Simulation summary

## monoclinic Nd₄B₄O₁₁F₂ (C2/c, no. 15)
DFT-r2SCAN results
5d orbital population per Nd atom (occupied states): 1.1
normalized first moment of the occupied Nd 5d projected density of states about the VBM: -2.95 eV
2p orbital population per B atom (occupied states): 1.0
normalized first moment of the occupied B 2p projected density of states about the VBM: -4.72 eV
2p orbital population per O atom (occupied states): 4.9
normalized first moment of the occupied O 2p projected density of states about the VBM: -2.52 eV